| crystal | space group | method | result |
|---|---|---|---|
| Fe1 I3 In1 | C2/m | r²SCAN+rVV10 | unit-cell volume (20 atoms) 769.4 Å³; volume per atom 38.47 Å³ |
| Na4 S4 Ti1 | P-42₁c | r²SCAN+rVV10 | unit-cell volume 403.0 Å³; number of atoms in the cell 18; volume per atom 22.39 Å³ |
| Hf1 O4 V1 | C2/m | r2SCAN | cell volume 311.0 Å³; number of atoms in the cell 24 |
| Br2 S2 Ta1 | C2/m | r2SCAN | conventional cell volume 515.2 Å³; number of atoms in the cell 20; volume per atom 25.76 Å³ |